Calculated properties

Rb4Pb4Sn5 (space group I4mm) was studied in r²SCAN, where its crystal density equals 5.28 g/cm3, its energy relative to competing phases equals -4 meV atom⁻¹ and its cohesive energy per atom equals 2.62 eV per atom.